When Zn2(O2)F4 [C2/m] is calculated with r2SCAN+rVV10 shifted to the HSE06 gap, the lowest photon energy with direct absorption coefficient α_dir ≥ 1 μm⁻¹ is 4.77 eV, the calculated offset of the absorption onset above the band gap is 0.21 eV, the lowest photon energy with direct absorption coefficient α_dir ≥ 10 μm⁻¹ is 5.13 eV, the direct contribution to the absorption coefficient at 589 nm is 0.00 per μm and the ideal solar conversion efficiency of a 0.5 micron thick PV cell without phonon-assisted absorption is 0.0 %.
When GdIrBr6 [C2] is calculated with r2SCAN+rVV10 shifted to the HSE06 gap, the lowest photon energy with direct absorption coefficient α_dir ≥ 1 μm⁻¹ is 3.35 eV, the calculated offset of the absorption onset above the band gap is 0.30 eV, the lowest photon energy with direct absorption coefficient α_dir ≥ 10 μm⁻¹ is 3.52 eV, the direct contribution to the absorption coefficient at 589 nm is 0.00 per μm and the ideal solar conversion efficiency of a 0.5 micron thick PV cell without phonon-assisted absorption is 1.9 %.
We ran r2SCAN shifted to the HSE06 gap on SrSi(PO4)2 [C2/m] and found that its lowest photon energy with direct absorption coefficient α_dir ≥ 1 μm⁻¹ is 8.46 eV, its calculated offset of the absorption onset above the band gap is 0.97 eV, its lowest photon energy with direct absorption coefficient α_dir ≥ 10 μm⁻¹ is 9.35 eV, its direct contribution to the absorption coefficient at 589 nm is 0.00 per μm and its ideal solar conversion efficiency of a 0.5 micron thick PV cell without phonon-assisted absorption is 0.0 %.
We ran r2SCAN shifted to the HSE06 gap on Sr2Mg(OH)6 [P21/c] and found that its lowest photon energy with direct absorption coefficient α_dir ≥ 1 μm⁻¹ is 6.46 eV, its calculated offset of the absorption onset above the band gap is 0.07 eV, its lowest photon energy with direct absorption coefficient α_dir ≥ 10 μm⁻¹ is 7.30 eV, its direct contribution to the absorption coefficient at 589 nm is 0.00 per μm and its ideal solar conversion efficiency of a 0.5 micron thick PV cell without phonon-assisted absorption is 0.0 %.
We ran r2SCAN shifted to the HSE06 gap + SOC on Cs4RbI5 [Immm] and found that its lowest photon energy with direct absorption coefficient α_dir ≥ 1 μm⁻¹ is 4.68 eV, its calculated offset of the absorption onset above the band gap is 0.03 eV, its lowest photon energy with direct absorption coefficient α_dir ≥ 10 μm⁻¹ is 5.25 eV, its direct contribution to the absorption coefficient at 589 nm is 0.00 per μm and its ideal solar conversion efficiency of a 0.5 micron thick PV cell without phonon-assisted absorption is 0.0 %.
We ran r2SCAN shifted to the HSE06 gap + SOC on CsTl2CaCl5 [Immm] and found that its lowest photon energy with direct absorption coefficient α_dir ≥ 1 μm⁻¹ is 4.62 eV, its calculated offset of the absorption onset above the band gap is 0.03 eV, its lowest photon energy with direct absorption coefficient α_dir ≥ 10 μm⁻¹ is 4.98 eV, its direct contribution to the absorption coefficient at 589 nm is 0.00 per μm and its ideal solar conversion efficiency of a 0.5 micron thick PV cell without phonon-assisted absorption is 0.0 %.
When LiAgCaBr4 [Imma] is calculated with r2SCAN+rVV10 shifted to the HSE06 gap, the lowest photon energy with direct absorption coefficient α_dir ≥ 1 μm⁻¹ is 4.42 eV, the calculated offset of the absorption onset above the band gap is 0.12 eV, the lowest photon energy with direct absorption coefficient α_dir ≥ 10 μm⁻¹ is 5.31 eV, the direct contribution to the absorption coefficient at 589 nm is 0.00 per μm and the ideal solar conversion efficiency of a 0.5 micron thick PV cell without phonon-assisted absorption is 0.0 %.
We ran r2SCAN shifted to the HSE06 gap + SOC on Bi2InTaO7 [Imma] and found that its lowest photon energy with direct absorption coefficient α_dir ≥ 1 μm⁻¹ is 3.16 eV, its calculated offset of the absorption onset above the band gap is 0.31 eV, its lowest photon energy with direct absorption coefficient α_dir ≥ 10 μm⁻¹ is 3.53 eV, its direct contribution to the absorption coefficient at 589 nm is 0.00 per μm and its ideal solar conversion efficiency of a 0.5 micron thick PV cell without phonon-assisted absorption is 3.1 %.
We ran r2SCAN shifted to the HSE06 gap on Ga(SO4)(OH) [C2/c] and found that its lowest photon energy with direct absorption coefficient α_dir ≥ 1 μm⁻¹ is 6.83 eV, its calculated offset of the absorption onset above the band gap is 0.58 eV, its lowest photon energy with direct absorption coefficient α_dir ≥ 10 μm⁻¹ is 8.16 eV, its direct contribution to the absorption coefficient at 589 nm is 0.00 per μm and its ideal solar conversion efficiency of a 0.5 micron thick PV cell without phonon-assisted absorption is 0.0 %.
We ran r2SCAN+rVV10 shifted to the HSE06 gap on C14H16N4S2Si [P-1] and found that its lowest photon energy with direct absorption coefficient α_dir ≥ 1 μm⁻¹ is 3.73 eV, its calculated offset of the absorption onset above the band gap is 0.35 eV, its lowest photon energy with direct absorption coefficient α_dir ≥ 10 μm⁻¹ is 4.57 eV, its direct contribution to the absorption coefficient at 589 nm is 0.00 per μm and its ideal solar conversion efficiency of a 0.5 micron thick PV cell without phonon-assisted absorption is 0.5 %.
We ran r2SCAN shifted to the HSE06 gap on MgB2S4O16 [C2/c] and found that its lowest photon energy with direct absorption coefficient α_dir ≥ 1 μm⁻¹ is 9.23 eV, its calculated offset of the absorption onset above the band gap is 0.72 eV, its lowest photon energy with direct absorption coefficient α_dir ≥ 10 μm⁻¹ is 9.86 eV, its direct contribution to the absorption coefficient at 589 nm is 0.00 per μm and its ideal solar conversion efficiency of a 0.5 micron thick PV cell without phonon-assisted absorption is 0.0 %.
When TlFeP3O9 [P1] is calculated with r2SCAN+U shifted to the HSE06 gap, the lowest photon energy with direct absorption coefficient α_dir ≥ 1 μm⁻¹ is 5.82 eV, the calculated offset of the absorption onset above the band gap is 1.80 eV, the lowest photon energy with direct absorption coefficient α_dir ≥ 10 μm⁻¹ is 6.76 eV, the direct contribution to the absorption coefficient at 589 nm is 0.00 per μm and the ideal solar conversion efficiency of a 0.5 micron thick PV cell without phonon-assisted absorption is 0.0 %.
When K2SmMoO4(PO4) [Ibca] is calculated with r2SCAN shifted to the HSE06 gap (remark: 4f levels left out), the lowest photon energy with direct absorption coefficient α_dir ≥ 1 μm⁻¹ is 5.79 eV, the calculated offset of the absorption onset above the band gap is 0.23 eV, the lowest photon energy with direct absorption coefficient α_dir ≥ 10 μm⁻¹ is 6.04 eV, the direct contribution to the absorption coefficient at 589 nm is 0.00 per μm and the ideal solar conversion efficiency of a 0.5 micron thick PV cell without phonon-assisted absorption is 0.0 %.
We ran r2SCAN+rVV10 shifted to the HSE06 gap on Rb6MgS4 [P63mc] and found that its lowest photon energy with direct absorption coefficient α_dir ≥ 1 μm⁻¹ is 3.17 eV, its calculated offset of the absorption onset above the band gap is 0.24 eV, its lowest photon energy with direct absorption coefficient α_dir ≥ 10 μm⁻¹ is 4.04 eV, its direct contribution to the absorption coefficient at 589 nm is 0.00 per μm and its ideal solar conversion efficiency of a 0.5 micron thick PV cell without phonon-assisted absorption is 2.8 %.
We ran r2SCAN+rVV10 shifted to the HSE06 gap on C9H14N2O7 [P21] and found that its lowest photon energy with direct absorption coefficient α_dir ≥ 1 μm⁻¹ is 4.80 eV, its calculated offset of the absorption onset above the band gap is 0.05 eV, its lowest photon energy with direct absorption coefficient α_dir ≥ 10 μm⁻¹ is 4.88 eV, its direct contribution to the absorption coefficient at 589 nm is 0.00 per μm and its ideal solar conversion efficiency of a 0.5 micron thick PV cell without phonon-assisted absorption is 0.0 %.
When NaBaNpCl6 [P-31c] is calculated with r2SCAN+rVV10 shifted to the HSE06 gap, the lowest photon energy with direct absorption coefficient α_dir ≥ 1 μm⁻¹ is 4.93 eV, the calculated offset of the absorption onset above the band gap is 1.09 eV, the lowest photon energy with direct absorption coefficient α_dir ≥ 10 μm⁻¹ is 5.20 eV, the direct contribution to the absorption coefficient at 589 nm is 0.00 per μm and the ideal solar conversion efficiency of a 0.5 micron thick PV cell without phonon-assisted absorption is 0.0 %.